Within r2SCAN+U shifted to the HSE06 gap, KMn2O(HPO4)(PO4) [P21/m] is found to have a theoretical absorption onset energy minus bandgap of 0.46 eV, a direct optical absorption onset E_onset at 10 μm⁻¹ of 3.82 eV, a direct contribution to the absorption coefficient at 589 nm of 0.00 per μm and an ideal solar conversion efficiency of a 0.5 micron thick PV cell without phonon-assisted absorption of 6.1 %. KAgPuS3 [Cmcm] was studied in r2SCAN+rVV10 shifted to the HSE06 gap, where its theoretical absorption onset energy minus bandgap equals 0.27 eV, its direct optical absorption onset E_onset at 10 μm⁻¹ equals 1.81 eV and its ideal solar conversion efficiency of a 0.5 micron thick PV cell without phonon-assisted absorption equals 23.9 %.